DFT results

Crystal & Space group & Method & Result \\
\hline
B1 Ga1 P2 & P$\bar{4}$m2 & PET-OMat-S (machine-learned potential) & cell volume 63.67 Å³; number of atoms in the cell 4 \\
B3 K1 S5 & P1 & r²SCAN & volume of the conventional unit cell (Z = 1) 187.8 Å³ \\
Ag4 Ba1 Zn1 & P$\bar{6}$m2 & optPBE-vdW & unit cell volume 138.6 Å³; number of atoms in the cell 6 \\
Ag4 Sn1 & I4/m & PET-OMat-S (machine-learned potential) & volume of the unit cell (10 atoms) 190.8 Å³; volume per atom 19.08 Å³ \\
Cs2NiSb2 & I4/m & r²SCAN & cell volume (40 atoms) 1994 Å³ \\
Hf3PtS2Se6 & P2/m & rev-vdW-DF2 & unit-cell volume 280.7 Å³; number of formula units Z 1 \\
Nb4AlC3 & P63/mmc & r²SCAN & unit cell volume (Z = 2) 207.7 Å³ \\
orthorhombic YFeO3 & Pnma & r²SCAN+U & unit cell volume (20 atoms) 225.8 Å³ \\